Simulation summary

Within DFT-r2SCAN, CaNiF6 (calcium nickel fluoride) (R-3) is found to have a unit cell volume (hexagonal axes, Z = 3) of 306.7 Å³. HfZrN2 (Amm2) was studied in PET-MAD-S 1.6 (machine-learned potential), where its conventional cell volume equals 94.16 Å³ and its number of atoms in the cell equals 8. Within Stillinger-Weber (force field), Cd2Hg4STe5 (P3m1) is found to have a cell volume (12 atoms) of 385.6 Å³. W2Re4BeB2 (tungsten rhenium beryllium boride) (Pbcn) was studied in DFT-r2SCAN, where its cell volume equals 429.1 Å³, its number of formula units Z equals 4 and its volume per atom equals 11.92 Å³. Within DFT-PBEsol, In2GaSb3 (indium gallium antimonide) (Imm2) is found to have a cell volume V of 390.0 Å³ and a number of atoms in the cell of 12. Within DFT-r2SCAN, GeCSn6 (Cm) is found to have a unit-cell volume of 452.7 Å³ and a number of atoms in the cell of 16. Within DFT-r2SCAN, Sc3P (scandium phosphide) (Pnma) is found to have a cell volume V (16 atoms) of 330.2 Å³. Fe3Co2Pt (P-3m1) was studied in DFT-PBEsol, where its volume of the conventional unit cell equals 71.52 Å³, its number of atoms in the cell equals 6 and its volume per atom equals 11.92 Å³. BaCoNiP2 (barium cobalt nickel phosphide) (I-4m2) was studied in MACE-MPA-0 (machine-learned potential), where its unit cell volume (Z = 2) equals 184.3 Å³. Within r2SCAN+D3(BJ), LaBrI2 (Cmcm) is found to have a cell volume (Z = 4) of 597.4 Å³ and a volume per atom of 37.34 Å³. Within HSEsol, LiLaAg15Ga8Al7Se32 (P1) is found to have a cell volume V (Z = 1) of 1564 Å³. Na3NiO4 (sodium nickel oxide) (Pmn21) was studied in DFT-r2SCAN, where its conventional cell volume (Z = 2) equals 238.6 Å³ and its volume per atom equals 14.91 Å³. NiSbTe4 (P2/m) was studied in PBE+D3(BJ), where its unit-cell volume equals 155.4 Å³ and its number of formula units Z equals 1. intermetallic Ca2La2Rh (P4/mmm) was studied in r2SCAN+rVV10, where its unit cell volume equals 182.6 Å³ and its number of formula units Z equals 1. Within DFT-PBEsol, simple cubic germanium is found to have a unit cell volume of 19.03 Å³, a number of atoms in the cell of 1 and a volume per atom of 19.03 Å³. Within PET-OMAD-S (machine-learned potential), spinel zinc gallate is found to have a volume of the unit cell (56 atoms) of 581.3 Å³. cobalt antimony sulfide (P21/c) was studied in PET-OMat-S (machine-learned potential), where its cell volume (12 atoms) equals 207.0 Å³. Within HSEsol, intermetallic CoGa3 (P42/mnm) is found to have a cell volume of 236.5 Å³ and a number of formula units Z of 4. Within DFT-r2SCAN, diniobium carbide (P-3m1) is found to have a unit cell volume (Z = 1) of 42.37 Å³. KLaI4 (P4/mmm) was studied in PET-MAD-S 1.6 (machine-learned potential), where its volume of the unit cell equals 259.4 Å³ and its number of atoms in the cell equals 6. Y2AlN3 (P-3m1) was studied in PBE+rVV10L, where its volume of the unit cell (Z = 1) equals 75.25 Å³. Within DFT-HSE06, Si7Sn (I-42m) is found to have a volume of the unit cell of 344.6 Å³, a number of formula units Z of 2 and a volume per atom of 21.53 Å³. potassium germyl (P21/m) was studied in DFT-r2SCAN, where its unit-cell volume (Z = 2) equals 167.9 Å³. Within DFT-HSE06, elpasolite Cs2NaYbF6 is found to have a unit-cell volume (Z = 4) of 737.6 Å³.